Simulation summary

KHBr₂ in I4/mcm, +1.5% shear deformation between [001] and [100] by r2SCAN → harmonic mean of the directional hole effective masses 1.069 m_0, strain energy 0.111 meV per atom, σ_shear 0.086 GPa
HfZrCu₂Si₄ in P4mm by r2SCAN → occupation n_3p per Si atom 2.9, normalized first moment of the occupied Si 3p projected density of states about E_F -3.26 eV
Li₄Sn₃S₈ in R3̄m by r²SCAN shifted to the HSE06 gap → n_⊥c (λ = 589 nm) 2.59, n (E ∥ c, λ = 589 nm) 2.44
a-Ta₆₆N₃₄ (at.%) by r2SCAN (remark: a learned potential made the glass) → volumetric mass density 14.544 g cm⁻³, average atomic coordination 10.117, average bond length d_avg 2.716 Å, energy of formation -0.635 eV per atom
CsLiBr2 in P4/nmm, electrons by HSE06 + spin-orbit coupling → Seebeck coefficient α for a doping density of 1e+18/cm³ at 900 K -505 μV/K, Seebeck coefficient α for a doping density of 1e+19/cm³ at 900 K -310 μV/K, Seebeck coefficient α for a doping density of 1e+20/cm³ at 900 K -135 μV/K
Cs₂N₃I in P4/mbm by HSEsol (remark: doubtful) → m_e* 0.67 m_0
BaCaLa₂Co in P4/mmm by r2SCAN → DOS at E_F 0.88 per eV per atom
SrMgSbF in P4/nmm, Nd on Sr's site by r²SCAN with HSE06 band edges (remark: further charges may be stable; 4f levels left out) → trap level E_t − E_v (+/0) 1.38 eV, trap depth E_c − E_t (+/0) 0.31 eV